Computed values

Formula; Space group; Case; Functional; Remark; Result
Mg₁₄CrAl; Amm2, No. 38; -; r²SCAN; -; "energy above the convex hull 67 meV per atom; cohesive energy E_c 1.90 eV/atom; N(E_F) 0.38 per eV per atom; unrenormalised electronic heat capacity coefficient 14.6 mJ/(mol K²); mass density 2.02 g/cm³"
BaCuUS₄; P2₁/m, No. 11; -; r²SCAN; -; "energy above the convex hull 34 meV per atom; cohesive energy E_c 4.91 eV/atom; N(E_F) 0.13 per eV per atom; unrenormalised electronic heat capacity coefficient 2.10 mJ/(mol K²); mass density 5.89 g/cm³; ΔE_f with SOC -1.590 eV/atom"
Sr₄Pd₄Sn₃; C2/c, No. 15; -; r²SCAN; -; "energy above the convex hull 0.0 meV per atom; cohesive energy E_c 3.84 eV/atom; N(E_F) 0.42 per eV per atom; unrenormalised electronic heat capacity coefficient 10.9 mJ/(mol K²); mass density 6.63 g/cm³; ΔE_f with SOC -0.800 eV/atom"
YRu₂Ge₂; I4/mmm, No. 139; (100) face, slab thickness = 4.2 Å; PBEsol+DMFT; -; Sommerfeld coefficient γ 22.970 mJ/(mol K²)
Ca₁₀Ge₆F; I4̄2m, No. 121; -; r²SCAN; -; "energy above the convex hull 3 meV per atom; cohesive energy E_c 3.69 eV/atom; N(E_F) 0.70 per eV per atom; unrenormalised electronic heat capacity coefficient 28.2 mJ/(mol K²); mass density 3.28 g/cm³"
Hf₄Ru₇Ge₆; Im3̄m, No. 229; -; r²SCAN; -; "energy above the convex hull 22 meV per atom; cohesive energy E_c 6.11 eV/atom; N(E_F) 0.13 per eV per atom; unrenormalised electronic heat capacity coefficient 5.3 mJ/(mol K²); mass density 11.59 g/cm³; ΔE_f with SOC -0.650 eV/atom"
Ba₂₄Sr₅; Cm, No. 8; -; r²SCAN; -; "energy above the convex hull 59 meV per atom; cohesive energy E_c 1.96 eV/atom; N(E_F) 0.84 per eV per atom; unrenormalised electronic heat capacity coefficient 57.1 mJ/(mol K²); mass density 3.29 g/cm³"
Tl₄N₂Br₅; C2/m, No. 12; -; r2SCAN+rVV10; -; "energy above the convex hull 65 meV per atom; cohesive energy E_c 3.07 eV/atom; N(E_F) 0.29 per eV per atom; unrenormalised electronic heat capacity coefficient 7.6 mJ/(mol K²); mass density 6.43 g/cm³; ΔE_f with SOC -0.608 eV/atom"
NiAl₃ with Fe substituted for 2 of the 8 Ni atoms and Bi for 12 of the 24 Al atoms; -; -; r²SCAN; it fails the test of stability; "relative volume change upon formation from the pure elements -0.481 %; enthalpy of formation -0.0253 eV/atom; E_hull (compound itself excluded from the hull) 0.30 eV/atom"
Ba₂Co₅P₄; C2/m, No. 12; -; r²SCAN; -; "energy above the convex hull 60 meV per atom; cohesive energy E_c 4.47 eV/atom; N(E_F) 0.46 per eV per atom; unrenormalised electronic heat capacity coefficient 11.8 mJ/(mol K²); mass density 6.29 g/cm³"
V2Ga3; P-1; -; PBEsol+DMFT; -; Sommerfeld coefficient γ 6.080 mJ/(mol K²)
Cu₀.₅₅Zr₀.₁₆Co₀.₁₃B₀.₁₆ metallic glass; -; -; r²SCAN; a learned potential made the glass; "S_vib(300 K) 3.62 k_B per atom; zero-point energy per atom 41.1 meV per atom"
ScTiSi; P4/nmm; (001) surface, 7.2 Å film; PBEsol+DMFT; -; Sommerfeld coefficient γ 8.481 mJ/(mol K²)
Ho₂O₂(SO₄); C2/c, No. 15; -; r²SCAN; -; "phonon entropy S_ph(50 K) 12.6 J/(mol K); phonon entropy S_ph(100 K) 45.9 J/(mol K); phonon entropy S_ph(200 K) 113.4 J/(mol K); phonon entropy S_ph(298 K) 170.1 J/(mol K); phonon entropy S_ph(600 K) 295.2 J/(mol K); phonon entropy S_ph(1000 K) 400.5 J/(mol K)"
TiGa₇; Fm3̄m, No. 225; (001) biaxial strain, ε = -1%; PBEsol+DMFT; -; Sommerfeld coefficient γ 10.312 mJ/(mol K²)
La4MgIr; F-43m; -; r²SCAN; -; "energy above the convex hull 0.0 meV per atom; cohesive energy E_c 4.52 eV/atom; N(E_F) 0.82 per eV per atom; unrenormalised electronic heat capacity coefficient 11.64 mJ/(mol K²); mass density 6.85 g/cm³; ΔE_f with SOC -0.420 eV/atom"